First-principles data

Boltzmann equation in r2SCAN+rVV10, with S's mass set to 79 predicts that CdInAsS [R3m] (temperature: 300, mass of: S, mass: 79.0) has a wave-like tunneling fraction of the lattice thermal conductivity at room temperature from the Boltzmann transport equation in r2SCAN with the mass of one element altered of 0.75 %, a four-phonon scattering fraction for heat-carrying modes at room temperature from the Boltzmann transport equation with r2SCAN and an altered atomic mass for one element of 19.8 %, a phonon MFP at 50% κ_L accumulation at room temperature from the r2SCAN BTE with the atomic mass of one element modified of 161.9 nm, a lattice thermal conductivity along the a axis at room temperature from the Boltzmann transport equation in r2SCAN with the atomic mass of one element changed of 8.75 W/m·K, a b-direction κ_ph at room temperature from the Peierls–Boltzmann equation at the r²SCAN level, with one element assigned a different atomic mass of 8.75 W/m·K and a κ_ph ∥ c (300 K, phonon BTE, DFT-r2SCAN, modified mass for one element) of 9.29 W/m·K.

Boltzmann equation in r2SCAN, with Os's mass set to 101.1 gives YOsBeB [Pna21] (temperature: 300, mass of: Os, mass: 101.1) a wave-like tunneling fraction of the lattice thermal conductivity at room temperature from the Boltzmann transport equation in r2SCAN with the mass of one element altered of 0.56 %, a four-phonon scattering fraction for heat-carrying modes at room temperature from the Boltzmann transport equation with r2SCAN and an altered atomic mass for one element of 6.9 %, a phonon MFP at 50% κ_L accumulation at room temperature from the r2SCAN BTE with the atomic mass of one element modified of 85.5 nm, a lattice thermal conductivity along the a axis at room temperature from the Boltzmann transport equation in r2SCAN with the atomic mass of one element changed of 24.44 W/m·K, a b-direction κ_ph at room temperature from the Peierls–Boltzmann equation at the r²SCAN level, with one element assigned a different atomic mass of 21.42 W/m·K and a κ_ph ∥ c (300 K, phonon BTE, DFT-r2SCAN, modified mass for one element) of 22.93 W/m·K.